formula  symmetry  functional  result
Sr₂WO₅  C2/c  r2SCAN  volume of the conventional unit cell (32 atoms) 468.8 Å³; volume per atom 14.65 Å³
VTa₂NbO₈  Cmm2  PBE  unit-cell volume (Z = 2) 280.9 Å³
Hf₂Ta₂C₂AsP  Pm  r2SCAN  volume of the unit cell (16 atoms) 232.0 Å³
LaGd(PO4)2  I-4m2  r2SCAN  cell volume V (24 atoms) 314.6 Å³
YPS  Pnma  r²SCAN+rVV10  volume of the conventional unit cell 475.0 Å³; number of atoms in the cell 24; volume per atom 19.79 Å³
wurtzite BeO  P63mc  r2SCAN  unit cell volume 27.52 Å³; number of atoms in the cell 4
BaO  F4̄3m  AM05  unit cell volume 205.7 Å³; number of atoms in the cell 8
CaNiO₃  Pnma  r²SCAN+U  conventional cell volume 220.0 Å³; number of formula units Z 4; volume per atom 11.00 Å³